formula & space group & method & result \\
\hline
SiGe9 & Imm2 & Tersoff (force field) & conventional cell volume (20 atoms) 446.9 Å³ \\
Mg4AgAl & I422 & r²SCAN & conventional cell volume 247.3 Å³; number of formula units Z 2 \\
CrVO5 & P4/n & r2SCAN+U & volume of the unit cell 176.1 Å³; number of atoms in the cell 14 \\
NHS2O4F2 & P2_1 & r2SCAN+rVV10 & unit cell volume (20 atoms) 252.0 Å³; volume per atom 12.60 Å³ \\